Computed values

[r2SCAN+rVV10] Sc3InSe6 [C2/m, no. 12]: net moment = 0.0 μB per atom
[MS0] Pt3Ni2In [P4/mmm], on the lattice of Pt3Ni2Au: net moment = 0.4 μB per atom
[r2SCAN+U+rVV10] CsKMn2Cl6 [C2/c, no. 15]: net moment = 0.0 μB per atom
[DFT (r2SCAN)] H-NdBO3 (remark: 4f moments left out): net moment = 0.0 μB per atom
[HSE06+D3] NO3Br [P212121]: net moment = 0.0 μB per atom
[rVV10] Cr5B3 [I4/mcm, no. 140]: net moment = 0.0 μB per atom
[DFT (r2SCAN)] Li2Ta4O11 [R-3c]: net moment = 0.0 μB per atom
[DFT (r2SCAN)] CoPd2Pt5 [Fmmm]: net moment = 0.5 μB per atom
[DFT (r2SCAN)] Co4Ni5Ge [Cmmm, no. 65] (remark: the magnetic order is undecided): net moment = 1.0 μB per atom
[DFT (r2SCAN)] YSc2Ti3B12 [P6/mmm, no. 191]: net moment = 0.0 μB per atom
[r2SCAN+rVV10] BaYMnSe4 [P-1, no. 2]: net moment = 0.0 μB per atom
[DFT (r2SCAN)] CoH [Fm-3m]: net moment = 0.0 μB per atom
[DFT (r2SCAN)] Mn3IrC [Pm-3m, no. 221]: net moment = 0.0 μB per atom
[DFT (r2SCAN)] MnFeCo14 [Cmmm]: net moment = 2.1 μB per atom
[DFT (r2SCAN)] Y2Mn2CSi2 [C2/m, no. 12], at 1.5 GPa: net moment = 0.5 μB per atom
[DFT (r2SCAN)] La3CoIn [C2/m, no. 12]: net moment = 0.0 μB per atom
[DFT (r2SCAN)] CaV2O5 [Pmmn, no. 59]: net moment = 0.0 μB per atom
[PBEsol+SOC] ErAuAg4 [F-43m, no. 216] (remark: not the ground state): net moment = 0.4 μB per atom
[DFT (r2SCAN)] AuHf8Ti15O48 [Cm, no. 8] (remark: the magnetic order is undecided): net moment = 0.0 μB per atom
[r2SCAN+U] Y3VO6 [Cmc21, no. 36]: net moment = 0.0 μB per atom
[r2SCAN+rVV10] Rb3Pa2PuTe6 [C2/m, no. 12]: net moment = 0.8 μB per atom
[DFT (r2SCAN)] WCo2Ni [P4/mmm]: net moment = 0.0 μB per atom
[DFT (r2SCAN)] MnCoIr2 [I-4m2, no. 119]: net moment = 0.0 μB per atom
[r2SCAN+U] CsMoO(P2O7) [P21/c, no. 14]: net moment = 0.0 μB per atom